Calculated properties

Within r2SCAN meta-GGA, SrAg2GeSeS3 (P1) (remark: signs depend on the cell's orientation) is found to have a piezoelectric stress coefficient e11 of -0.06 C/m2, a piezoelectric stress coefficient e12 of 0.19 C/m2, a piezoelectric stress coefficient e13 of 0.10 C/m2, a piezoelectric stress coefficient e14 of 0.07 C/m2, a piezoelectric stress coefficient e15 of 0.01 C/m2 and a piezoelectric stress coefficient e16 of -0.04 C/m2.

BaFe2Se3 (Pmc21) was studied in r2SCAN+rVV10 and PBEsol+U (remark: signs depend on the cell's orientation), where its piezoelectric stress coefficient e15 equals -0.12 C/m2, its piezoelectric stress coefficient e24 equals -0.11 C/m2, its piezoelectric stress coefficient e31 equals 0.05 C/m2, its piezoelectric stress coefficient e32 equals -0.06 C/m2 and its piezoelectric stress coefficient e33 equals -0.27 C/m2.

Sr2(SO3)(SO4) (Cm) was studied in r2SCAN meta-GGA (remark: signs depend on the cell's orientation), where its piezoelectric stress coefficient e31 equals -0.06 C/m2, its piezoelectric stress coefficient e32 equals -0.22 C/m2, its piezoelectric stress coefficient e33 equals -0.19 C/m2 and its piezoelectric stress coefficient e35 equals 0.09 C/m2.

Within r2SCAN+rVV10 and r2SCAN, ZnAl2Te3Se (P1) (remark: signs depend on the cell's orientation) is found to have a piezoelectric stress coefficient e31 of 0.00 C/m2, a piezoelectric stress coefficient e32 of -0.01 C/m2, a piezoelectric stress coefficient e33 of 0.01 C/m2, a piezoelectric stress coefficient e34 of -0.02 C/m2, a piezoelectric stress coefficient e35 of 0.00 C/m2 and a piezoelectric stress coefficient e36 of 0.08 C/m2.

Within r2SCAN meta-GGA, BaH2TeO2F4 (Pmn21) (remark: signs depend on the cell's orientation) is found to have a piezoelectric stress coefficient e15 of 0.18 C/m2, a piezoelectric stress coefficient e24 of -0.22 C/m2, a piezoelectric stress coefficient e31 of -0.01 C/m2, a piezoelectric stress coefficient e32 of -0.38 C/m2 and a piezoelectric stress coefficient e33 of 0.07 C/m2.

MnGa2TeS3 (P1) was studied in r2SCAN and HSE06 (remark: signs depend on the cell's orientation), where its piezoelectric stress coefficient e31 equals 0.01 C/m2, its piezoelectric stress coefficient e32 equals 0.09 C/m2, its piezoelectric stress coefficient e33 equals -0.05 C/m2, its piezoelectric stress coefficient e34 equals 0.00 C/m2, its piezoelectric stress coefficient e35 equals -0.09 C/m2 and its piezoelectric stress coefficient e36 equals 0.14 C/m2.

Within r2SCAN and PBEsol+U, Cu2MnSiS4 (I-42m) (remark: signs depend on the cell's orientation) is found to have a piezoelectric stress coefficient e14 of -0.13 C/m2 and a piezoelectric stress coefficient e36 of -0.22 C/m2.

Within r2SCAN+rVV10 and r2SCAN, Ba2OS (Pmn21) (remark: signs depend on the cell's orientation) is found to have a piezoelectric stress coefficient e15 of 0.13 C/m2, a piezoelectric stress coefficient e24 of 0.06 C/m2, a piezoelectric stress coefficient e31 of 0.11 C/m2, a piezoelectric stress coefficient e32 of 0.32 C/m2 and a piezoelectric stress coefficient e33 of -1.00 C/m2.

Within r2SCAN meta-GGA, Zn2VO3(PO4) (Cm) (remark: signs depend on the cell's orientation) is found to have a piezoelectric stress coefficient e11 of 2.17 C/m2, a piezoelectric stress coefficient e12 of -0.08 C/m2, a piezoelectric stress coefficient e13 of 0.08 C/m2, a piezoelectric stress coefficient e15 of -0.90 C/m2, a piezoelectric stress coefficient e24 of 0.05 C/m2 and a piezoelectric stress coefficient e26 of 0.45 C/m2.

Within r2SCAN meta-GGA, Ag3Ga2AlSe6 (I-4) (remark: signs depend on the cell's orientation) is found to have a piezoelectric stress coefficient e14 of -0.28 C/m2, a piezoelectric stress coefficient e15 of 0.00 C/m2, a piezoelectric stress coefficient e31 of 0.00 C/m2 and a piezoelectric stress coefficient e36 of -0.03 C/m2.

Ag2CdSnS4 (I-42m) was studied in r2SCAN+rVV10 and r2SCAN (remark: signs depend on the cell's orientation), where its piezoelectric stress coefficient e14 equals -0.35 C/m2 and its piezoelectric stress coefficient e36 equals -0.30 C/m2.

CoRh2TiO6 (R3) was studied in r2SCAN+U and HSE06 (remark: signs depend on the cell's orientation), where its piezoelectric stress coefficient e11 equals 0.33 C/m2, its piezoelectric stress coefficient e14 equals 0.18 C/m2, its piezoelectric stress coefficient e15 equals -1.09 C/m2, its piezoelectric stress coefficient e22 equals 0.01 C/m2, its piezoelectric stress coefficient e31 equals -0.83 C/m2 and its piezoelectric stress coefficient e33 equals -0.31 C/m2.

YBiCu2O2S2 (P4mm) was studied in r2SCAN meta-GGA (remark: signs depend on the cell's orientation), where its piezoelectric stress coefficient e15 equals -0.83 C/m2, its piezoelectric stress coefficient e31 equals 0.10 C/m2 and its piezoelectric stress coefficient e33 equals -0.43 C/m2.

Within r2SCAN meta-GGA, BaGaSnH (P3m1) (remark: signs depend on the cell's orientation) is found to have a piezoelectric stress coefficient e15 of 0.28 C/m2, a piezoelectric stress coefficient e22 of 0.08 C/m2, a piezoelectric stress coefficient e31 of -0.26 C/m2 and a piezoelectric stress coefficient e33 of 0.46 C/m2.

Within r2SCAN+U and HSE06, TiVO3 (R3c) (remark: signs depend on the cell's orientation) is found to have a piezoelectric stress coefficient e15 of -2.31 C/m2, a piezoelectric stress coefficient e22 of -0.60 C/m2, a piezoelectric stress coefficient e31 of -1.57 C/m2 and a piezoelectric stress coefficient e33 of -2.11 C/m2.

MgCdTe2 (Pm) was studied in r2SCAN+rVV10 and r2SCAN (remark: signs depend on the cell's orientation), where its piezoelectric stress coefficient e11 equals -0.02 C/m2, its piezoelectric stress coefficient e12 equals 0.05 C/m2, its piezoelectric stress coefficient e13 equals 0.05 C/m2, its piezoelectric stress coefficient e15 equals -0.02 C/m2, its piezoelectric stress coefficient e24 equals -0.04 C/m2 and its piezoelectric stress coefficient e26 equals 0.02 C/m2.

Within r2SCAN+U and HSE06, SrMnIrO6 (P312) (remark: signs depend on the cell's orientation) is found to have a piezoelectric stress coefficient e14 of -0.19 C/m2 and a piezoelectric stress coefficient e22 of 0.09 C/m2.

Within r2SCAN and HSE06, Gd4Zr3O12 (P1) (remark: signs depend on the cell's orientation) is found to have a piezoelectric stress coefficient e11 of -0.17 C/m2, a piezoelectric stress coefficient e12 of -0.19 C/m2, a piezoelectric stress coefficient e13 of -0.23 C/m2, a piezoelectric stress coefficient e14 of 0.05 C/m2, a piezoelectric stress coefficient e15 of 0.11 C/m2 and a piezoelectric stress coefficient e16 of 0.10 C/m2.